Calculated properties

Compound, Symmetry, Functional, Density of electronic states g(E) within roughly 0.2 eV on either side of the Fermi level [states/eV per atom], Mean carrier speed at the Fermi energy [10⁵ m/s], Voigt–Reuss–Hill shear modulus [GPa], Young's modulus (Voigt–Reuss–Hill average) [GPa], Second-order elastic constant C11 [GPa], Second-order elastic constant C12 [GPa]
fluorite-type LaH2, Fm-3m, PBE+D3(BJ), 0.318, 5.074, 33.42, 85.71, 91.46, 52.75